{"compound": "Au2Ba4O6S2Sr", "space_group": "C2/m", "method": "DFT-r2SCAN", "highest phonon frequency at q = 0 for the cell used in the calculation [cm-1]": 524.3}
{"compound": "Sn3GeC4", "space_group": "Amm2", "method": "SOGGA11", "highest phonon frequency at q = 0 for the cell used in the calculation [cm-1]": 724.4, "formation energy referenced to the P42/mnm phases of GeC and SnC [meV per atom]": 44.42}
{"compound": "BaCaLaNbO6", "space_group": "I-4", "method": "MACE-MPA-0+D3(BJ) (machine-learned potential)", "highest phonon frequency at q = 0 for the cell used in the calculation [cm-1]": 749.9}
{"compound": "pyrite-type O2Si", "space_group": "Pa-3", "method": "MACE-MPA-0 (machine-learned potential)", "highest phonon frequency at q = 0 for the cell used in the calculation [cm-1]": 798.8}